Task: estimate the r²SCAN with HSE06 band edges result for a vacant bismuth site in monoclinic Ba₂Bi₂O₅ (space group P2₁/c) (under the most favorable growth conditions for the defect).
Answer: defect formation energy at the valence band maximum (q = -3) 6.50 eV

Task: estimate the r2SCAN result for Li3H3I2ClBr3 (space group Cm).
Answer: one-third of the trace of the high-frequency dielectric tensor 2.811 and zero-frequency electronic refractive index (directional average) 1.676

Task: estimate the r2SCAN result for monoclinic BaCa(CO₃)₂ (space group P2₁/m) (absolute temperature 300 K).
Answer: κ_L along c 1.1 W/(m K)

Q: What does r²SCAN+rVV10 give for P6/mmm TiB2(0001) on P63mc AlN(0001)A?
A: The d_min (film–substrate) is 1.95 Å and the interface dipole (ID) is -0.389 eV.

Task: estimate the r2SCAN result for rhombohedral La₂NiSi (space group R3m) (lattice fixed to that of La₂NiGa).
Answer: phonon resistivity ρ_ph perpendicular to c at room temperature 98.62 μΩ-cm, phonon resistivity ρ_ph parallel to c at room temperature 91.60 μΩ-cm, λ_ep 0.405 and electron mean free path (EMFP) at room temperature 3.743 nm

Task: estimate the r2SCAN result for monoclinic LaAgSi₂ (space group P2₁/m).
Answer: R(450 nm) 49 %, R(550 nm) 51 %, R(633 nm) 54 % and R(650 nm) 53 %

Q: What does r2SCAN give for triclinic PtSi₃As₂ (space group P1) (remark: signs depend on the cell's orientation)?
A: The electronic contribution to the electro-optic coefficient r12 is 1.60 pm/V, the electronic contribution to the electro-optic coefficient r61 is 1.40 pm/V, the electronic contribution to the electro-optic coefficient r21 is 0.96 pm/V, the electronic contribution to the electro-optic coefficient r62 is 1.00 pm/V, the electronic contribution to the electro-optic coefficient r52 is -0.83 pm/V and the electronic contribution to the electro-optic coefficient r41 is -0.74 pm/V.

Q: What does r2SCAN give for trigonal Y₂CF₂ (space group P3̄m1)?
A: The maximum phonon frequency is 590 cm-1, the frequency of the uppermost LO branch as q → 0 is 589 cm-1, the first moment of the normalized phonon density of states is 271 cm-1, the θ_D (from mean phonon frequency) is 521 K, the largest gap in the phonon spectrum is 0 cm-1 and the ZPVE is 50.5 meV per atom.

Task: estimate the r2SCAN result for a dilute Zr solute in Co3NiSi8 (space group Pm-3m) (remark: it replaces Si; with a chemical potential of -0.3 eV for the replaced atom).
Answer: enthalpy of dissolution of the solute from its elemental form 0.66 eV

Q: What does r2SCAN give for hexagonal Zr₆CoIn₂ (space group P6̄2m)?
A: The per-atom electron population of the occupied Zr(4d) states is 3.0, the Zr 4d-band center vs. E_F (occupied states) is -1.49 eV, the per-atom electron population of the occupied Co(3d) states is 7.9, the Co 3d-band center vs. E_F (occupied states) is -2.08 eV, the per-atom electron population of the occupied In(5s) states is 1.2 and the In 5s-band center vs. E_F (occupied states) is -5.86 eV.

Q: What does r²SCAN+rVV10 give for rhombohedral InSnBr₃ (space group R3c) (remark: with spin-orbit coupling)?
A: The energy relative to competing phases is 57 meV per atom.

Q: What does r2SCAN give for Mo2ZnN (space group P63/mmc)?
A: The ΔH_f is -0.2 eV atom⁻¹.

Task: estimate the r2SCAN result for CaIr2GaP (space group P4/nmm).
Answer: calcium electric field gradient (V_zz) 1.72 ×10²¹ V/m², EFG asymmetry parameter η at the Ca site 0.00, magnitude of the Ca quadrupole coupling constant 1.69 MHz, frequency of the uppermost Ca NQR line 0.363 MHz, gallium electric field gradient (V_zz) -3.58 ×10²¹ V/m² and EFG asymmetry parameter η at the Ga site 0.00

Task: estimate the r²SCAN with HSE06 band edges result for a carbon-for-oxygen substitution in β-La₂WO₆ (Wyckoff position 4a (0.17, 0.3, 0.25)) (remark: further charges may be stable).
Answer: transition level ε(4+/2-) measured from the VBM 2.97 eV and transition level ε(4+/2-) measured down from the CBM 1.78 eV

Q: What does r²SCAN+rVV10 give for monoclinic Bi₃S₄ (space group C2/m)?
A: The 6s-projected local density of states at the Fermi level per eV per bismuth atom is 0.005, the 6p-projected local density of states at the Fermi level per eV per bismuth atom is 0.49 and the 3p-projected local density of states at the Fermi level per eV per sulfur atom is 0.072.

Q: What does r2SCAN give for Mg4HfAu5 (space group P4/mmm)?
A: The R(450 nm) is 72 %, the R(550 nm) is 78 %, the R(633 nm) is 78 % and the R(650 nm) is 79 %.

Q: What does r2SCAN give for tetragonal NaLiS (space group P4/nmm) (absolute temperature 600 K)?
A: The phonon thermal conductivity along the a axis is 2.1 W/(m K), the phonon thermal conductivity along b is 2.1 W/(m K) and the κ_L along c is 1.7 W/(m K).

Task: estimate the r²SCAN+U result for orthorhombic ZnGaCrO₄ (space group Imma) (absolute temperature 300 K).
Answer: median free path of the heat carriers 210 nm, median group velocity of heat-carrying phonons 3.8 km/s and median τ of heat-carrying phonons 43 ps

Task: estimate the PBE0 result for a hydrogen interstitial defect paired with a phosphorus-for-silicon substitution in hafnon (HfSiO₄) (remark: some electrons of P_Si–H_i(-4) may be the host's own; the host may rearrange around P_Si–H_i(-6); some electrons of P_Si–H_i(-6) may be the host's own; P_Si–H_i(-6) may not be converged).
Answer: transition level ε(4-/6-) measured from the VBM 7.30 eV

Task: estimate the r2SCAN result for monoclinic Ca₂La₃Rh₂ (space group C2/m).
Answer: bulk modulus 33 GPa

Q: What does r²SCAN+rVV10 give for La3YBi5 (space group P63/mcm) (remark: metallic, and in good metals electrons carry most of the heat)?
A: The bulk/shear modulus ratio is 1.95, the compressional wave velocity is 3.25 km/s, the transverse wave speed c_T is 1.80 km/s, the Debye sound velocity v_D is 2.00 km/s, the Θ_D is 189 K and the minimum phonon thermal conductivity is 0.38 W/(m K).

Q: What does r²SCAN+rVV10 give for hexagonal NbN(101̄0) on an orthorhombic In₄Se₃(010) substrate (remark: this method failed a lab check: work of separation)?
A: The ideal work of separation (W_sep) is 0.308 J m-2.

Q: What does r2SCAN give for VRh₃ in contact with α-Ga₂O₃(0001)?
A: The specific interface energy γ_i is 1.26 J m-2.

Q: What does r2SCAN give for tetragonal MgNiIn₅ (space group P4/mmm)?
A: The mean imaginary dielectric constant ε₂ due to interband transitions at wavelengths of 800 to 2500 nm is 55.

Task: estimate the PBEsol + spin-orbit coupling result for NiAs-type NiBi.
Answer: temperature coefficient of resistance (TCR) at room temperature 0.35 % per K, electrical resistivity at 77 K 2.4 μΩ-cm, ρ_wire (8 nm, 300 K, best of three axes) 24 μΩ-cm, current-weighted electron mean free path at room temperature 8.7 nm, Drude momentum relaxation time at room temperature 12 fs and electronic contribution to the thermal conductivity at room temperature (Wiedemann–Franz law) 57 W/(m K)

Task: estimate the r2SCAN result for Ba5AuN (space group C2/c).
Answer: mean Ba Bader volume 57.6 Å³, mean Au Bader volume 61.6 Å³ and mean N Bader volume 26.5 Å³

Task: estimate the r2SCAN result for orthorhombic SrCaZnSbAs (space group Cmc2₁).
Answer: powder SHG coefficient 11.9 pm/V, largest nonlinear optical coefficient d with fundamental and second harmonic polarised in the same direction 28.1 pm/V and Miller coefficient 0.018 pm/V

Task: estimate the HSE06 result for Nb on Mo's site in La3Mo4O16F (space group P-1) (site 2i at 0.31 0.09 0.01).
Answer: transition level ε(0/-) measured from the VBM 1.22 eV and transition level ε(0/-) measured down from the CBM 3.87 eV

Task: estimate the r²SCAN with HSE06 band edges result for a vacant oxygen site in orthorhombic SrSnO₃ (space group Cmcm) (Wyckoff position 4c at (0, 0.93, 0.25), growth conditions giving the defect its lowest formation energy).
Answer: defect formation energy at the valence band maximum (q = +2) -3.91 eV, defect formation energy at the valence band maximum (q = +1) -1.16 eV, defect formation energy at the valence band maximum (q = 0) 1.72 eV, defect formation energy at the valence band maximum (q = -1) 5.91 eV and defect formation energy at the valence band maximum (q = -2) 10.16 eV

Q: What does r²SCAN with HSE06 band edges give for a silicon-for-nitrogen substitution in β-SrNH (under the most favorable growth conditions for the defect) (remark: further charges may be stable)?
A: The defect formation energy at the valence band maximum (q = +2) is 2.44 eV, the defect formation energy at the valence band maximum (q = +1) is 3.84 eV, the defect formation energy at the valence band maximum (q = 0) is 5.56 eV and the defect formation energy at the valence band maximum (q = -1) is 7.18 eV.

Task: estimate the LDA result for a lead-for-indium substitution (site 3 of 3) in trigonal ScIn₃Al₄N₈ (space group P3m1) (substitution level 1/9) (remark: doubtful: it includes the strain energy of another functional's geometry).
Answer: substitution energy E_sub 2.3 eV

Task: estimate the r2SCAN result for tetragonal ZrAuGa₂ (space group P4/mmm).
Answer: atomic volume 17 Å3/atom